{"formula": "Zn4Cu4Ca", "sg": "I4/m", "xc": "PET-MAD-S 1.6 (machine-learned potential)", "volume per atom [Å3/atom]": 16.1}
{"formula": "In4Mg7La3", "sg": "Immm", "case": "elements: metals", "xc": "r2SCAN", "lowest antisite pair formation energy [eV]": 0.24}
{"formula": "HgKAsO4", "sg": "I-4", "xc": "r2SCAN", "r2SCAN band gap without spin-orbit coupling [eV]": 2.32}
{"formula": "Bi3CaS6", "sg": "P2_1/m", "xc": "r2SCAN+rVV10", "bulk modulus [GPa]": 44}
{"formula": "Y2Co2Ag", "sg": "Cmmm", "xc": "r2SCAN", "AFM–PM transition temperature TN [K]": 762, "T_MFA [K]": 1520, "θCW [K]": 1110, "spin-wave bandwidth [meV]": 1370, "maximum magnon velocity v_max [km/s]": 100}
{"formula": "CoSc7Cl12", "sg": "R-3", "xc": "HSE06", "calculated energy band gap [eV]": 0.58}
{"formula": "RuNb3N4", "sg": "P-3m1", "xc": "PET-MAD-S 1.6 (machine-learned potential)", "frequency of the lowest Γ-point optical mode (negative values denote imaginary frequencies) [cm-1]": 127.7}
{"formula": "Cs3Ru2As3", "sg": "P21/m", "xc": "r2SCAN+rVV10", "heat of formation [eV atom⁻¹]": -0.51}
{"formula": "Sn3Ag6AuCu2", "sg": "C2/m", "xc": "r2SCAN", "average DOS within approximately ±0.4 eV of the Fermi level [states/eV per atom]": 0.298, "G_Hill [GPa]": 23.24, "E_VRH [GPa]": 64.62, "highest phonon frequency at q = 0 for the cell used in the calculation [cm-1]": 164.8, "Hill-averaged Poisson ratio": 0.390, "longitudinal sound velocity vl (polycrystalline) [km/s]": 3.538}
{"formula": "In2Se2S", "sg": "I41md", "case": "S on In's site, in the growth that favours it most", "xc": "r2SCAN+rVV10 with HSE06 band edges", "remark": "From another starting structure this defect rearranged the whole cell, so a lower form exists, its energies are upper limits, and its levels may be wrong", "formation energy at the VBM for charge state +3 [eV]": 1.45, "formation energy at the VBM for charge state +2 [eV]": 1.38, "formation energy at the VBM for charge state +1 [eV]": 1.26, "formation energy at the VBM for charge state 0 [eV]": 1.80, "formation energy at the VBM for charge state -1 [eV]": 2.79}
{"formula": "PtIrLa", "sg": "Imma", "xc": "PBEsol", "ρ(300 K) [μΩ-cm]": 39.5}
{"formula": "Ca2ZnAl", "sg": "P4/mmm", "xc": "r2SCAN", "Re(ε) at 633 nm": -0.11, "Im(ε) at 633 nm": 11}